Q: What does r2SCAN+rVV10 give for Fm-3m NaBr(100) on R-3m Ba2NF(10-14)?
A: The work of separation is 0.520 J/m², the shortest distance across is 2.61 Å and the interface dipole is 1.31 eV.

Task: estimate the r2SCAN+rVV10 result for tetragonal InGaP2(100) [zincblende (110)] grown on tetragonal BaO2(001).
Answer: work of separation 0.499 J/m², shortest distance across 2.22 Å and interface dipole 1.71 eV

Task: estimate the r2SCAN+rVV10 result for tetragonal Ta3B2(100) grown on orthorhombic LaAsTe(001) (remark: this method failed a lab check: work of separation).
Answer: work of separation 2.46 J/m²

Task: estimate the r2SCAN+rVV10 result for rhombohedral SrCN2(01-12) grown on perovskite YScO3(100).
Answer: work of separation 1.26 J/m², shortest distance across 2.37 Å and interface dipole -0.48 eV